DFT results

1. BaMgAg2Al (Imm2, orthorhombic): r2SCAN meta-GGA (remark: doubtful: it relaxed to a cell whose proportions differ from the given one's by over 8%) volume of the unit cell 254.3 Å³, number of atoms in the cell 10